First-principles data

* Hf2Si (Fddd): r2SCAN unit-cell volume 893.3 Å³, number of atoms in the cell 48
* InAl2As3 (Imm2): r2SCAN conventional cell volume (12 atoms) 294.5 Å³
* RbHgF3 (Pnma): HSE06 volume of the conventional unit cell (Z = 4) 371.6 Å³
* ordered In0.75Al0.25P (I-42m): PBEsol conventional cell volume 384.0 Å³, number of atoms in the cell 16
* GeSc2SeTe3 (Imm2): PBE cell volume V 398.7 Å³, number of atoms in the cell 14
* CuCo7As16O48 (C2/m): HSE06 cell volume V 1426 Å³, number of formula units Z 2
* Ca2Co4Ge3P (P4mm): r²SCAN+rVV10 volume of the conventional unit cell (10 atoms) 153.2 Å³, volume per atom 15.32 Å³
* TaNbC2 (P-6): PBE unit cell volume 146.6 Å³, number of formula units Z 3